DFT results

| Compound | Space group | Theory | Formation energy [eV/atom] |
|---|---|---|---|
| YScNi2Al4 | Amm2 | r²SCAN | -0.67 |
| ZrTe | Fm-3m | vdW-DF-cx | -0.53 |